Calculated properties

intermetallic MgSc5Cu4Ni2 [Cm] | HSE06 | conventional cell volume (Z = 2): 398.6 Å³
CdFeOS [R3m] | PET-OMat-S (machine-learned potential) (remark: doubtful: it relaxed to a cell whose proportions differ from the given one's by over 8%) | cell volume V (hexagonal axes, 12 atoms): 184.0 Å³ | volume per atom: 15.34 Å³
strontium niobium tungsten oxide SrNbWO6 [P4_2/mmc] | r2SCAN | unit cell volume: 241.9 Å³ | number of formula units Z: 2 | volume per atom: 13.44 Å³
fcc Y | PBEsol | volume of the unit cell (4 atoms): 123.2 Å³
magnesium cadmium antimonide MgCd2Sb2 [I4_1/acd] | r2SCAN+rVV10 | cell volume: 4757 Å³ | number of formula units Z: 32
intermetallic Pt2CuAg [R-3m] | r2SCAN+rVV10 | volume of the conventional unit cell (hexagonal axes): 175.4 Å³ | number of atoms in the cell: 12
lanthanum selenide LaSe2 [C2/m] | HISS | conventional cell volume (12 atoms): 355.3 Å³
tungsten cobalt boride W2CoB2 [Immm] | PET-MAD-S 1.6 (machine-learned potential) | unit cell volume: 101.9 Å³ | number of atoms in the cell: 10 | volume per atom: 10.19 Å³
strontium aluminum phosphide Sr3Al5P [P-62m] | r2SCAN | volume of the conventional unit cell: 224.9 Å³ | number of atoms in the cell: 9
intermetallic PtAu4Ag [Cmc2_1] | r2SCAN | cell volume (24 atoms): 409.4 Å³
ruthenium cobalt nickel germanide RuCo3Ni4Ge4 [P3m1] | r2SCAN (remark: doubtful) | unit cell volume: 142.5 Å³ | number of atoms in the cell: 12
TaOCl2 [C2/m] | r2SCAN | unit-cell volume: 337.6 Å³ | number of formula units Z: 4 | volume per atom: 21.10 Å³